| Compound | Symmetry | Functional | Result |
|---|---|---|---|
| In₃Ga₅Sb₈ | P3m1, #156 | DFT (r2SCAN) | calculated band gap 0.00 eV |
| La₂SiO₄CN₂ | P1̄, #2 | DFT (r2SCAN) | energy above hull 0.0 meV/atom; cohesive energy 6.71 eV/atom; density 4.83 g/cm³ |